Calculated properties

1. YAsSe (Pnma), neutral As vacancy, As-rich: r2SCAN unrelaxed formation energy 1.61 eV, change of net moment 0.0 μB
2. BaY2F8 (C2/m), at 300 K: r2SCAN median free path (heat carriers) 9.1 nm, median speed (heat carriers) 2.5 km/s, median lifetime (heat carriers) 3.7 ps
3. B19 IrMo, temp. 600 K: r2SCAN median speed (heat carriers along the best direction) 1.7 km/s, median lifetime (heat carriers along the best direction) 9.0 ps
4. orthorhombic silver gallium sulfide, gallium-site vacancy, Δμ at the growth limit of lowest defect ΔH_f: r2SCAN with HSE06 band edges (remark: further charges may be stable) formation energy with Fermi level at valence band top (charge +3) 1.43 eV, formation energy with Fermi level at valence band top (charge +2) 1.29 eV, formation energy with Fermi level at valence band top (charge +1) 1.56 eV, formation energy with Fermi level at valence band top (charge 0) 2.75 eV, formation energy with Fermi level at valence band top (charge -1) 3.29 eV, formation energy with Fermi level at valence band top (charge -2) 4.68 eV
5. beta-gallium oxide (#12), calcium dopant on a gallium site next to a carbon dopant on an oxygen site: PBE0 (remark: the host may rearrange around C_O–Ca_Ga(+3); C_O–Ca_Ga(+3) may not be converged) binding energy (positive if they attract) (C_O(+4) + Ca_Ga(-1) → C_O–Ca_Ga(+3)) 1.38 eV
6. amorphous Al54Hf46 oxynitride with 5% N: r2SCAN+rVV10 (remark: a learned potential made the glass; this method failed its lab check; its conductivities tend to be low) Allen-Feldman thermal conductivity (600 K) 1.10 W/(m K)
7. Ca₄PSe₂Br (#10): r2SCAN+rVV10 hole mass (along b) 0.26 m_e, hole mass (at 4° from [101]) 1.6 m_e, hole mass (at 4° from [10−1]) 2.7 m_e
8. Ca₄PSe₂Cl (#139): HSE06 elastic constant C33 73.09 GPa, elastic constant C44 26.33 GPa, Poisson's ratio (Hill average) 0.220, longitudinal speed of sound in a polycrystal 5.311 km/s, transverse speed of sound in a polycrystal 3.183 km/s, elastic Debye temperature 355.0 K
9. PdWB (#63): r2SCAN bulk modulus 273 GPa
10. Sb₈S₃ (#166): r2SCAN+rVV10 formation energy -0.09 eV per atom
11. Bi₂ZnRb₄ (#166): r2SCAN+rVV10 field gradient Vzz (Zn) -13.5 ×10²¹ V/m², field gradient's asymmetry (Zn) 0.00, quadrupole coupling size (Zn) 39.7 MHz, highest NQR line (Zn) 11.9 MHz, field gradient Vzz (Bi) 28.1 ×10²¹ V/m², field gradient's asymmetry (Bi) 0.00
12. VAl₃C₂P₂ (#164), using the Ti₃VC₂P₂ cell parameters: PBEsol density of states within about 0.4 eV of the Fermi level 0.351 states/eV per atom
13. C₄H₁₈Cl₂CuN₁₀O₂ (#2): r2SCAN+rVV10 energy above hull 53 meV/atom, cohesive energy 4.06 eV/atom, density 1.85 g/cm³
14. NbYCa₂O₆ (#14): r2SCAN mean phonon frequency (Ca) 204 cm-1, mean phonon frequency (Y) 198 cm-1, mean phonon frequency (Nb) 247 cm-1, mean phonon frequency (O) 395 cm-1
15. CaMgAu2Zn2 (P-3m1): r2SCAN interband ε2 (3 eV) 12, interband ε2 (5 eV) 5.0
16. BiTaTi₆ (#38): r2SCAN (remark: metallic, and in good metals electrons carry most of the heat) bulk over shear modulus 2.75, longitudinal sound speed 4.63 km/s, transverse sound speed 2.29 km/s, mean sound speed 2.57 km/s, Debye temperature 290 K, minimum lattice thermal conductivity 0.74 W/(m K)
17. SnPtS₄ (#10): r2SCAN+rVV10 rms displacement along one axis at 298 K (Pt) 0.074 Å, rms displacement along one axis at 298 K (Sn) 0.092 Å, rms displacement along one axis at 298 K (S) 0.089 Å
18. VBiPbO₅ (11-1) (#12), Pb termination above O, from the bulk band edges: HSE06 surface ionization energy 5.62 eV
19. SnPt₄Sr₂Si₃ (#115): r2SCAN formation energy -0.91 eV per atom
20. Pt₃Te₄(0001) (R-3m) on TeO₂(110) (P4₁2₁2): r2SCAN+rVV10 shortest distance across 3.49 Å, interface dipole -0.02 eV
21. ZnAu₂SiS₃Se (#8): r2SCAN density 6.125 g/cm³, mean distance to the nearest neighbour 2.234 Å, lattice constant a 8.353 Å, lattice constant b 7.477 Å, lattice constant c 6.982 Å, β of the conventional cell 124.5 °
22. Mn2RuRh9 (P4/mmm): r2SCAN resistivity times mean free path along worst axis 14.8 ×10⁻¹⁶ Ω m²
23. monoclinic gallium(III) sulfide (#9), rhodium dopant on a gallium site (site 2 of 2), 1 out of 12: r2SCAN+D3(BJ)-ATM substitution energy 2.86 eV
24. TiTaNb2Mo (P21/m): r2SCAN electrons per atom (filled shells, Mo 4d) 5.4, band centre from the Fermi level (filled shells, Mo 4d) -1.93 eV